Compound & Space group & System & Theory & Remark & Result \\
\hline
tetragonal Al$_{2}$AuCo & P4/mmm, no. 123 & - & r2SCAN meta-GGA & - & formation energy relative to the convex hull 60 meV atom⁻¹; cohesive energy of the solid 4.25 eV per atom; N(E$_{F}$) 0.17 per eV per atom; bare Sommerfeld coefficient 1.64 mJ/(mol K²); calculated density 9.37 g/cm³; ΔH$_{f}$ (incl. SOC) -0.428 eV per atom \\
rhombohedral InO$_{12}$P$_{3}$Zr$_{2}$ & R$\bar{3}$c, no. 167 & - & r2SCAN meta-GGA & - & constant-volume heat capacity at 50 K 70 J/(mol K); constant-volume heat capacity at 100 K 144 J/(mol K); constant-volume heat capacity at 200 K 241 J/(mol K); constant-volume heat capacity at 298 K 302 J/(mol K); constant-volume heat capacity at 600 K 391 J/(mol K); constant-volume heat capacity at 1000 K 425 J/(mol K) \\
tetragonal CuLiO & I4/mmm, no. 139 & - & r2SCAN meta-GGA & - & constant-volume heat capacity at 50 K 10.8 J/(mol K); constant-volume heat capacity at 100 K 24.6 J/(mol K); constant-volume heat capacity at 200 K 46.2 J/(mol K); constant-volume heat capacity at 298 K 57.9 J/(mol K); constant-volume heat capacity at 600 K 69.6 J/(mol K); constant-volume heat capacity at 1000 K 72.9 J/(mol K) \\
IrIn2SnBr & P4/mmm & - & r2SCAN+rVV10 & - & formation energy relative to the convex hull 9 meV atom⁻¹; cohesive energy of the solid 4.07 eV per atom; N(E$_{F}$) 0.009 per eV per atom; bare Sommerfeld coefficient 0.10 mJ/(mol K²); calculated density 7.64 g/cm³; ΔH$_{f}$ (incl. SOC) -0.498 eV per atom \\
WRh3 & P63/mmc & - & r2SCAN meta-GGA & - & constant-volume heat capacity at 50 K 22.0 J/(mol K); constant-volume heat capacity at 100 K 61.2 J/(mol K); constant-volume heat capacity at 200 K 87.2 J/(mol K); constant-volume heat capacity at 298 K 94.0 J/(mol K); constant-volume heat capacity at 600 K 98.4 J/(mol K); constant-volume heat capacity at 1000 K 99.2 J/(mol K) \\
rhombohedral AsBrNiZn & R$\bar{3}$m, no. 166 & - & PET-MAD, harmonic, on a structure that the potential relaxed and DFT didn't & - & first phononic band gap edge ratio from a machine-learned interatomic potential (upper/lower, 1 when there is no gap) 1.15; E$_{ZP}$ (ML potential) 28.3 meV atom⁻¹; vibrational entropy at 298 K from a machine-learning potential 146.4 J/(mol K) \\
non-crystalline Sn$_{0.36}$In$_{0.28}$Zn$_{0.18}$Zr$_{0.18}$O$_{1.68}$ & - & - & r2SCAN+rVV10 & a learned potential made the glass & lattice vibrational entropy at 300 K 2.50 k_B per atom; E$_{ZPE}$ 64.5 meV atom⁻¹ \\
LaNi2PC & Cmcm & on the lattice of LaNi2PN & PBEsol+DMFT & - & electronic specific heat coefficient C$_{el}$/T 10.000 mJ/(mol K²) \\
tetragonal actinium oxychloride (AcOCl) & P4/nmm, no. 129 & - & r2SCAN meta-GGA & - & vibrational entropy at 50 K 10.5 J/(mol K); vibrational entropy at 100 K 32.4 J/(mol K); vibrational entropy at 200 K 68.7 J/(mol K); vibrational entropy at 298 K 94.2 J/(mol K); vibrational entropy at 600 K 143.7 J/(mol K); vibrational entropy at 1000 K 181.2 J/(mol K) \\
CoCu & Pm-3m & - & PBEsol+DMFT & - & electronic specific heat coefficient C$_{el}$/T 42.84 mJ/(mol K²) \\
rhombohedral AlGaSb$_{2}$ & R3m, no. 160 & - & DFT (PBEsol) & - & lowest optical phonon frequency at Γ (imaginary shown as negative) 37.73 cm⁻¹; average linear thermal expansion coefficient at 300 K 5.685 ×10⁻⁶ K⁻¹; α$_{⊥c}$(300 K) 6.189 ×10⁻⁶ K⁻¹; linear thermal expansivity along c at 300 K 4.677 ×10⁻⁶ K⁻¹; overall Grueneisen parameter (T = 300 K) 0.649; C$_{p}$ at 300 K 93.72 J/(mol K) \\
Ta3Ru8Al5 & Pm-3m & - & r2SCAN, harmonic, at constant volume & - & harmonic vibrational heat capacity at 298 K calculated with r2SCAN 360 J/(mol K) \\
tetragonal B$_{2}$Co$_{2}$Tb & I4/mmm, no. 139 & (100)-oriented surface, film thickness 3.5 Å & PBEsol+DMFT & not the ground state & electronic specific heat coefficient C$_{el}$/T 25.865 mJ/(mol K²) \\
tetragonal Fe$_{2}$NbTi & P4/mmm, no. 123 & - & r2SCAN meta-GGA & - & formation energy relative to the convex hull 94 meV atom⁻¹; cohesive energy of the solid 5.18 eV per atom; N(E$_{F}$) 0.84 per eV per atom; bare Sommerfeld coefficient 7.96 mJ/(mol K²); calculated density 7.46 g/cm³ \\
orthorhombic PbPd & Cmcm, no. 63 & - & PBEsol+DMFT & - & electronic specific heat coefficient C$_{el}$/T 2.830 mJ/(mol K²) \\
tetragonal Au$_{3}$Sc$_{2}$ & I4/mmm, no. 139 & - & r2SCAN meta-GGA & - & formation energy relative to the convex hull 10 meV atom⁻¹; cohesive energy of the solid 4.52 eV per atom; N(E$_{F}$) 0.45 per eV per atom; bare Sommerfeld coefficient 5.30 mJ/(mol K²); calculated density 12.04 g/cm³; ΔH$_{f}$ (incl. SOC) -0.883 eV per atom \\
Mg14ZrZn & P-6m2 & - & r2SCAN meta-GGA & - & formation energy relative to the convex hull 57 meV atom⁻¹; cohesive energy of the solid 1.93 eV per atom; N(E$_{F}$) 0.43 per eV per atom; bare Sommerfeld coefficient 16.0 mJ/(mol K²); calculated density 2.36 g/cm³ \\
cubic copper tantalum telluride (Cu$_{3}$TaTe$_{4}$) & P$\bar{4}$3m, no. 215 & element: Te & PBEsol, harmonic, at constant volume & - & constant-volume heat capacity at 298 K (PBEsol, harmonic approximation) 192.0 J/(mol K) \\
non-crystalline Ta$_{0.76}$Ba$_{0.15}$Ge$_{0.09}$O$_{2.23}$ & - & - & r2SCAN+rVV10 & a learned potential made the glass & lattice vibrational entropy at 300 K 2.59 k_B per atom; E$_{ZPE}$ 69.8 meV atom⁻¹ \\
tetragonal B$_{2}$GeMn$_{2}$Rh$_{5}$ & P4/mbm, no. 127 & - & r2SCAN meta-GGA & - & formation energy relative to the convex hull 0.0 meV atom⁻¹; cohesive energy of the solid 5.57 eV per atom; N(E$_{F}$) 0.19 per eV per atom; bare Sommerfeld coefficient 4.5 mJ/(mol K²); calculated density 9.55 g/cm³ \\
cubic Nb$_{2}$TaZr & Fm$\bar{3}$m, no. 225 & - & PET-OMAD-S (machine-learned potential) & - & lowest optical phonon frequency at Γ (imaginary shown as negative) 108.8 cm⁻¹; average linear thermal expansion coefficient at 300 K 10.83 ×10⁻⁶ K⁻¹; overall Grueneisen parameter (T = 300 K) 1.972; C$_{p}$ at 300 K 98.88 J/(mol K); entropy at 298.15 K 168.00 J/(mol K) \\
hexagonal Mg$_{15}$Sb & P$\bar{6}$m2, no. 187 & - & r2SCAN meta-GGA & - & formation energy relative to the convex hull 49 meV atom⁻¹; cohesive energy of the solid 1.79 eV per atom; N(E$_{F}$) 0.35 per eV per atom; bare Sommerfeld coefficient 13.3 mJ/(mol K²); calculated density 2.23 g/cm³; ΔH$_{f}$ (incl. SOC) -0.031 eV per atom \\
tetragonal Ba$_{2}$CuNRu & P4/mmm, no. 123 & - & r2SCAN+rVV10 & - & formation energy relative to the convex hull 133 meV atom⁻¹; cohesive energy of the solid 4.26 eV per atom; N(E$_{F}$) 0.40 per eV per atom; bare Sommerfeld coefficient 4.75 mJ/(mol K²); calculated density 6.20 g/cm³ \\
Sn2ReMoS8 & P3m1 & - & PBEsol+DMFT & - & electronic specific heat coefficient C$_{el}$/T 6.24 mJ/(mol K²) \\